Computed values

| formula | space group | functional | result |
|---|---|---|---|
| CdSe5Sn4 | I4/m, no. 87 | DFT-PBEsol | unit cell volume (20 atoms) 510.5 Å³ |
| KAgTe | Cmcm | r2SCAN+rVV10 | unit cell volume 400.6 Å³; number of atoms in the cell 12; volume per atom 33.38 Å³ |
| LaOSn | P4/nmm, no. 129 | r2SCAN+rVV10 | unit cell volume 144.9 Å³; number of formula units Z 2 |
| ThS (thorium monosulfide) | Fm-3m, no. 225 | DFT-r2SCAN | unit cell volume 187.6 Å³; number of formula units Z 4 |